Calculated properties

| Compound | Symmetry | Method | Result |
|---|---|---|---|
| GdIn₃ | #221 | revPBE | conventional cell volume (4 atoms) 105.1 Å³ |
| TaRu3 | P63/mmc | HSE06 | conventional cell volume (Z = 2) 114.6 Å³ |
| Cs₃Ni₂O₅ | #8 | r2SCAN+U | conventional cell volume 477.2 Å³; number of atoms in the cell 20 |
| NiAs-type VP | P63/mmc | r2SCAN | conventional cell volume 55.96 Å³; number of atoms in the cell 4 |
| CuTiO3 | P-1 | r2SCAN+U | conventional cell volume 105.1 Å³; number of formula units Z 2 |
| γ-Ni₃₁Si₁₂ | - | PBE0 | conventional cell volume (Z = 1) 455.8 Å³ |
| Mg₃NiBi | #136 | PBE | conventional cell volume (20 atoms) 430.4 Å³; volume per atom 21.52 Å³ |
| Mg3Zn4S5Se2 | R3m | PET-OMAD-S (machine-learned potential) | conventional cell volume (hexagonal axes) 902.1 Å³; number of formula units Z 3 |
| ordered CdS₀.₈Se₀.₂ | #44 | SevenNet-0+D3(BJ) (machine-learned potential) | conventional cell volume (20 atoms) 518.2 Å³ |
| Sc₃ZrN₄ | #221 | r2SCAN | conventional cell volume 92.08 Å³; number of atoms in the cell 8 |
| Fe2Co | P-3m1 | MEAM (force field) | conventional cell volume 69.87 Å³; number of atoms in the cell 6; volume per atom 11.64 Å³ |
| Pt₂TeCl₂ | #44 | rev-vdW-DF2 | conventional cell volume (Z = 2) 228.1 Å³ |
| LiIrSe₂ | #194 | r2SCAN | conventional cell volume (8 atoms) 154.2 Å³; volume per atom 19.27 Å³ |
| MoSb | #221 | PBE | conventional cell volume 36.68 Å³; number of atoms in the cell 2 |
| cubic PbHfO₃ | - | PBEsol | conventional cell volume 69.28 Å³; number of atoms in the cell 5; volume per atom 13.86 Å³ |
| Li₂PtH₆ | #225 | r2SCAN | conventional cell volume (Z = 4) 299.5 Å³ |